First-principles data

At the DFT-r2SCAN level, Fe5Ta4Zn [P4/mmm] shows a ρλ product along the least favorable axis of 199 ×10⁻¹⁶ Ω m².